Ag1 Sb1 Se1 Te1 (P4/mmm)
functional: r²SCAN+rVV10
compression modulus: 67 GPa

Hf6 Sb1 Sn1 (Pm-3)
functional: r²SCAN
compression modulus: 117 GPa

Ag1 In1 Te4 Zn2 (I-42m)
functional: r²SCAN+rVV10
compression modulus: 48 GPa

Ag2Ga3Al3 (R32)
functional: PBEsol
compression modulus: 83 GPa

Mn3PdO8 (R-3m)
functional: r²SCAN+U+rVV10
compression modulus: 80 GPa

C6H8Br2HgN2 (P-1)
functional: r²SCAN+rVV10
compression modulus: 12 GPa

Ag1 Mg1 Pd2 (P4/mmm)
functional: PBEsol
compression modulus: 133 GPa

La4 P1 Pt1 S2 (P2/m)
functional: PET-OMat-S (machine-learned potential)
compression modulus: 72 GPa

Ba7 Bi3 O2 (I4/mmm)
functional: r²SCAN+rVV10
compression modulus: 38 GPa

BSe (R-3m)
functional: r²SCAN
compression modulus: 38 GPa

Bi1 F1 S1 (P63mc)
functional: r²SCAN
compression modulus: 49 GPa

Zr4N3O (Cmmm)
functional: HSE06
compression modulus: 245 GPa